DFT results

Formula & Space group & Functional & Result \\
\hline
AlRhNiHf & F$\bar{4}$3m & r2SCAN & states at the Fermi level per eV per atom of its element (Hf 5d) 0.29; states at the Fermi level per eV per atom of its element (Ni 3d) 0.33; states at the Fermi level per eV per atom of its element (Rh 4d) 0.35; states at the Fermi level per eV per atom of its element (Al 3p) 0.17 \\
Y2IrCu3Ge4 & P-4m2 & r2SCAN & states at the Fermi level per eV per atom of its element (Y 4d) 0.50; states at the Fermi level per eV per atom of its element (Ir 5d) 0.60; states at the Fermi level per eV per atom of its element (Cu 3d) 0.11; states at the Fermi level per eV per atom of its element (Ge 4s) 0.053; states at the Fermi level per eV per atom of its element (Ge 4p) 0.26 \\
Ti$_{6}$RhS$_{12}$ & C2/m & r2SCAN & states at the Fermi level per eV per atom of its element (Rh 4d) 0.57; states at the Fermi level per eV per atom of its element (Ti 3d) 0.60; states at the Fermi level per eV per atom of its element (S 3p) 0.088 \\
Rh$_{2}$BaP$_{2}$ & I4/mmm & r2SCAN & states at the Fermi level per eV per atom of its element (Ba 5d) 0.67; states at the Fermi level per eV per atom of its element (Rh 4d) 0.70; states at the Fermi level per eV per atom of its element (P 3p) 0.41 \\